DFT results

We ran DFT (PBEsol) on orthorhombic GaGe4Mn4Zn3 (space group Amm2) and found that its volume of the unit cell is 341.7 Å³ and its number of formula units Z is 2. When orthorhombic AgAlCuPt (space group Pmmm) is calculated with EAM (force field) (remark: doubtful: it relaxed to a cell whose proportions differ from the given one's by over 8%), the volume of the unit cell is 58.49 Å³, the number of atoms in the cell is 4 and the volume per atom is 14.62 Å³. We ran DFT (PBEsol) on tetragonal As3GaIn2 (space group I-4m2) and found that its volume of the unit cell is 316.0 Å³, its number of formula units Z is 2 and its volume per atom is 26.33 Å³. We ran r²SCAN+rVV10 on Li2ZnS2 (space group P-4m2) and found that its volume of the unit cell is 83.65 Å³ and its number of atoms in the cell is 5. We ran MACE-MPA-0 (machine-learned potential) on orthorhombic AlCo2Ni3TaTi (space group Pmm2) and found that its volume of the unit cell is 100.8 Å³, its number of atoms in the cell is 8 and its volume per atom is 12.60 Å³. When rhombohedral KLaTe2 (space group R-3m) is calculated with PET-OMAD-S (machine-learned potential), the volume of the unit cell (hexagonal axes, Z = 3) is 452.7 Å³ and the volume per atom is 37.72 Å³. When cubic CoFeGaTi (space group F-43m) is calculated with MACE-MPA-0 (machine-learned potential), the volume of the unit cell is 196.9 Å³ and the number of atoms in the cell is 16. When trigonal titanium disulfide (TiS2) (space group P-3m1) is calculated with PBE+D3(BJ), the volume of the unit cell is 53.88 Å³ and the number of atoms in the cell is 3. When tetragonal sodium iron arsenide (NaFeAs) (space group P4/nmm) is calculated with DFT-LDA, the volume of the unit cell (6 atoms) is 98.63 Å³. We ran r2SCAN meta-GGA on hexagonal HNiRhTh (space group P-6m2) and found that its volume of the unit cell (Z = 1) is 60.64 Å³. When cubic rubidium magnesium fluoride is calculated with r2SCAN meta-GGA, the volume of the unit cell (5 atoms) is 66.46 Å³ and the volume per atom is 13.29 Å³. When K4Sr3CdBi4 (space group I-42m) is calculated with PET-OMAD-S (machine-learned potential), the volume of the unit cell is 1002 Å³ and the number of atoms in the cell is 24. When KNa2Ag2Br5 (space group C2/m) is calculated with r²SCAN+rVV10, the volume of the unit cell is 526.4 Å³ and the number of formula units Z is 2. We ran HSE06 hybrid DFT on Sr2PBr (space group I41/amd) and found that its volume of the unit cell (16 atoms) is 506.6 Å³ and its volume per atom is 31.66 Å³. We ran PET-MAD-S 1.6 (machine-learned potential) on fluorite-type platinum dialuminide and found that its volume of the unit cell (Z = 4) is 206.9 Å³. When NbCu3 (space group Fm-3m) is calculated with PET-MAD-S 1.6 (machine-learned potential), the volume of the unit cell (Z = 4) is 210.8 Å³. When monoclinic F8RuZr (space group P2/m) is calculated with r²SCAN+rVV10, the volume of the unit cell is 524.0 Å³ and the number of atoms in the cell is 40. We ran rVV10 on trigonal HfSe6TiZr (space group P312) and found that its volume of the unit cell (Z = 1) is 223.2 Å³. We ran SevenNet-l3i5 (machine-learned potential) on L12-ordered Fe3Pt and found that its volume of the unit cell (Z = 1) is 52.29 Å³. We ran SevenNet-0 (machine-learned potential) on KNbO3 (space group Pm-3m) and found that its volume of the unit cell is 66.82 Å³ and its number of formula units Z is 1. We ran HSE06 hybrid DFT on antiperovskite AsMg3N (space group Pm-3m) and found that its volume of the unit cell (Z = 1) is 73.99 Å³. We ran DFT (PBEsol) on tetragonal Mo2N4NbZr (space group P4/mmm) and found that its volume of the unit cell (8 atoms) is 84.02 Å³. When cubic SbTc2Ti (space group Fm-3m) is calculated with DFT (PBEsol), the volume of the unit cell (Z = 4) is 246.1 Å³. When cubic CuInIrZr (space group F-43m) is calculated with MACE-MPA-0 (machine-learned potential), the volume of the unit cell (16 atoms) is 276.8 Å³ and the volume per atom is 17.30 Å³.